DFT results

r2SCAN with HSE06 band edges run on a-ZrO₂–largely disordered AlSc interface, with 7 interfacial O atoms per nm² (remark: a learned potential made the glass; doubtful) finished: Schottky barrier to the valence band = 4.465 eV
r2SCAN with hybrid band edges run on a-Al₀.₉Tm₀.₁O₁.₅ deposited on GaN (remark: a learned potential made the glass; 4f levels left out) finished: valence band offset (GaN relative to Al₀.₉Tm₀.₁O₁.₅) = 1.324 eV